First-principles data

tetragonal Nb2Si in I4/mcm by r2SCAN -> volume of the unit cell 195.2 Å³, number of atoms in the cell 12, volume per atom 16.27 Å³
monoclinic Ni5Pt3Al2 in Pm by r2SCAN+rVV10 -> cell volume (Z = 1) 123.8 Å³